Simulation summary

Within r²SCAN, LiCuPdO4 (space group Imma) is found to have an energy above the convex hull of 0.0 meV per atom, a cohesive energy E_c of 3.97 eV/atom and a mass density of 5.48 g cm⁻³.

olivine-type NaEuGeO4 (300 K) was studied in r²SCAN, where its cubic anharmonicity of the forces at classical thermal amplitudes as a percentage of the harmonic term equals 17, its 100 × τ_4ph⁻¹/τ_total⁻¹ for heat-carrying modes equals 6 and its coherences' conductivity κ_C as a percentage of total lattice thermal conductivity equals 8.

Free holes in Ba2CaS3 (space group P-3m1) was studied in r²SCAN + spin-orbit coupling, where its Seebeck coefficient at room temperature and a carrier concentration of 1e+18 cm⁻³ equals 520 μV/K, its Seebeck coefficient at room temperature and a carrier concentration of 1e+19 cm⁻³ equals 329 μV/K, its Seebeck coefficient at room temperature and a carrier concentration of 1e+20 cm⁻³ equals 175 μV/K and its Seebeck coefficient at room temperature and a carrier concentration of 1e+21 cm⁻³ equals 76 μV/K.

Within vdW-DF-C09, ScGe2BiTe5 (space group P3m1) (-3% biaxial strain parallel to (0001), zero out-of-plane strain) is found to have a calculated minimum direct energy gap of 0.605 eV.

InGa6P4Sb3 (space group Cm) was studied in HSE, where its calculated bandgap equals 0.77 eV.

Within r²SCAN, ZrRu3O8 (space group Immm) (remark: the magnetic order is undecided) is found to have a largest atom-resolved magnetic moment of 1.00 μ_B, a magnetisation μ_0M of 0.17 T and an abs((N_↑ − N_↓)/(N_↑ + N_↓)) at E_F of 32 %.

AgBiPdF6 (space group P42nm) was studied in r²SCAN, where its size of the spin moment per palladium atom with spin-orbit interaction included equals 1.40 μ_B.

Within r²SCAN, Ni7Ge2Si (space group I4/mmm) is found to have a PDOS(E_F) of nickel 3d orbitals per eV per atom of Ni of 0.42, a PDOS(E_F) of germanium 4s orbitals per eV per atom of Ge of 0.059, a PDOS(E_F) of germanium 4p orbitals per eV per atom of Ge of 0.30 and a PDOS(E_F) of silicon 3p orbitals per eV per atom of Si of 0.24.

YMgPdCu (space group F-43m) was studied in r²SCAN, where its dip position in the reflection spectrum equals 440 nm and its reflectivity at the bottom of the spectral dip equals 25 %.

BaSeAsPO8 (space group Cm) was studied in GGA-PBEsol, where its maximum zone-centre phonon frequency ω_max of the modelled cell equals 1097 cm-1.

Ba2PdSn3 (space group Fmmm) was studied in r²SCAN, where its PDOS(E_F) of barium 5d orbitals per eV per atom of Ba equals 0.49, its PDOS(E_F) of palladium 4d orbitals per eV per atom of Pd equals 0.34, its PDOS(E_F) of tin 5s orbitals per eV per atom of Sn equals 0.019 and its PDOS(E_F) of tin 5p orbitals per eV per atom of Sn equals 0.57.

CuSnF6 (space group C2/c) was studied in r²SCAN, where its square root of the per-axis mean-square displacement (MSD) of Cu at 298 K equals 0.097 Å, its square root of the per-axis mean-square displacement (MSD) of Sn at 298 K equals 0.086 Å and its square root of the per-axis mean-square displacement (MSD) of F at 298 K equals 0.120 Å.